Formula	Space group	Theory	Volume of the conventional unit cell [Å³]	Number of formula units Z
Mg4TeS3	Amm2	DFT-r2SCAN	415.5	2